Simulation summary

r2SCAN predicts that the (10-1) surface of CsDyMo2O8 (P2/c) (ending in half a plane of O over O, from the bulk band edges) (remark: 4f levels left out) has a VBM depth below vacuum of 7.72 eV.
HSE06 gives the (100) facet of SiSeS (P2_1/c) (outermost layer Se, subsurface S, from the bulk band edges) a VBM depth below vacuum of 6.77 eV.
PBEsol predicts that a 2D sheet of Pt3S2Te2Se2 (-1% biaxial strain in its plane) has a VBM depth below vacuum of 5.03 eV.
LDA gives the (11-20) facet of MgZn3S3Se (P3m1) (7.8 Å film) a VBM depth below vacuum of 6.31 eV.
HSE06 predicts that the (100) facet of potassium barium phosphate (Pnma) (outermost layer Ba, subsurface O, from the bulk band edges) has a VBM depth below vacuum of 5.03 eV.
HSE06 predicts that the (100) facet of pyrite-type manganese diselenide (Pa-3) (outermost layer Se, subsurface Mn, from the bulk band edges) has a VBM depth below vacuum of 5.36 eV.
HSE06 predicts that the (110) facet of alpha-nickel molybdate (C2/m) (outermost layer a half layer of O, subsurface Mo, from the bulk band edges) has a VBM depth below vacuum of 8.65 eV.
r2SCAN+rVV10 predicts that the (110) facet of Zn3BeTe4 (I-42m) (outermost layer Te, subsurface 2 Zn, from the bulk band edges) has a VBM depth below vacuum of 5.36 eV.
r2SCAN+D3(BJ) predicts that a sheet of In2SeS (remark: doubtful) has a VBM depth below vacuum of 6.35 eV.
r2SCAN+rVV10 predicts that the (11-20) facet of SrRuFeO6 (P312) (5.0 Å film) has a VBM depth below vacuum of 5.98 eV.
r2SCAN gives the (110) surface of MgIn2O4 (Imma) a VBM depth below vacuum of 5.64 eV.
HSE06 gives the (10-11) facet of trigonal bismuth trifluoride (outermost layer F, subsurface a half layer of F, a half layer of F and Bi, from the bulk band edges) a VBM depth below vacuum of 9.24 eV.
r2SCAN+rVV10 predicts that a 2D sheet of Hf2Ti2SnS10 has a VBM depth below vacuum of 6.62 eV.
r2SCAN predicts that the (001) facet of RhSbP (P2_1/c) (outermost layer Sb, subsurface P, from the bulk band edges) has a VBM depth below vacuum of 4.92 eV.
HSE06 gives a 2D sheet of SnFBr (P2_1/m) (3 layers) (remark: doubtful: the cells may differ in a second way, such as a distortion that only some of them made, so their differences needn't come from the stated change) a VBM depth below vacuum of 6.08 eV.
HSE06 gives the (001) facet of Ba3SrMo4O16 (P1) (outermost layer Ba, subsurface O and O, from the bulk band edges) a VBM depth below vacuum of 6.49 eV.
r2SCAN+rVV10 gives the (20-1) facet of Ag2Al2TeSe3 (C2) (outermost layer Se, subsurface Al, from the bulk band edges) a VBM depth below vacuum of 5.88 eV.
HSE06 gives the (010) facet of orthorhombic barium plutonate (outermost layer O, subsurface Pu, from the bulk band edges) a VBM depth below vacuum of 4.19 eV.
r2SCAN gives the (210) facet of tin disulfide (Fd-3m) a VBM depth below vacuum of 6.03 eV. In experiments on SnS2 (P-3m1), the surface ionisation energy is 6.44 eV (single crystal, 300 K, slight surface contamination, possible band bending, XPS).
r2SCAN predicts that the (010) facet of gadolinium pyrosilicate (P2_1/c) (16.5 Å film) has a VBM depth below vacuum of 6.35 eV.
HSE06 gives the (010) facet of CsPO2S (P-1) (outermost layer S, subsurface Cs, from the bulk band edges) a VBM depth below vacuum of 6.14 eV.
HISS gives the (110) facet of KLiMgO2 (C2/m) (9.5 Å film) a VBM depth below vacuum of 4.94 eV.
HSE06 gives the (101) facet of Ba3GeO5 (P4/ncc) (outermost layer a half layer of O, subsurface O, O, Ba2O, O, Ba2Ge2, O, Ba2O, O, O, 2 O and O, from the bulk band edges) a VBM depth below vacuum of 5.10 eV.
HSE06 gives the (01-12) facet of LiSr3RuO6 (R-3c) (outermost layer a half layer of LiSr, subsurface O, from the bulk band edges) a VBM depth below vacuum of 4.01 eV.
HSE06 predicts that the (211) facet of cubic yttrium oxyfluoride (F-43m) (outermost layer a half layer of YOF, subsurface YOF, from the bulk band edges) has a VBM depth below vacuum of 7.44 eV.
r2SCAN predicts that the (101) facet of BaSr2AlO4F (I4/mcm) (outermost layer a half layer of O2F, subsurface Sr, O, BaAl, O, Sr, O2F and Sr, from the bulk band edges) has a VBM depth below vacuum of 5.24 eV.
HISS predicts that a 2D sheet of Mo3S2Se4 (Cm) (1 layer) (remark: doubtful) has a VBM depth below vacuum of 5.86 eV.
HSE06 gives the (01-12) facet of Rb4CdBr6 (R-3c) (outermost layer Br, subsurface Rb, from the bulk band edges) a VBM depth below vacuum of 7.74 eV.
r2SCAN predicts that the (010) facet of ScSbO4 (Cmmm) has a VBM depth below vacuum of 7.72 eV.
HSE06 predicts that the (100) facet of BaAg2SnSe2S2 (C2) (outermost layer Ag, subsurface SeS, from the bulk band edges) has a VBM depth below vacuum of 4.96 eV.
r2SCAN+D3(BJ) gives a 2D sheet of vanadium diselenide (R3m) (2 layers) (remark: doubtful) a VBM depth below vacuum of 5.53 eV.
HSE06 predicts that the (110) facet of nickel pyrovanadate (C2/m) (outermost layer O, subsurface O and Ni, from the bulk band edges) has a VBM depth below vacuum of 8.29 eV.